First-principles data

DFT (r2SCAN) predicts that Sr2CaMgSn2 (P-4m2) (temperature: 300, doping: 20) has a complexity factor with 10²⁰ electrons per cm³ at 300 K of 2.2, a ratio of the best axis's peak power factor with electrons at 300 K to the worst axis's at that doping of 1.8, a complexity factor with 10²⁰ holes per cm³ at 300 K of 1.6 and a ratio of the best axis's peak power factor with holes at 300 K to the worst axis's at that doping of 31.3. DFT (r2SCAN) predicts that kesterite-type Cu₂ZnGeS₄ (temperature: 300, doping: 20) has a complexity factor with 10²⁰ electrons per cm³ at 300 K of 2.2, a ratio of the best axis's peak power factor with electrons at 300 K to the worst axis's at that doping of 1.5, a complexity factor with 10²⁰ holes per cm³ at 300 K of 2.8 and a ratio of the best axis's peak power factor with holes at 300 K to the worst axis's at that doping of 1.0.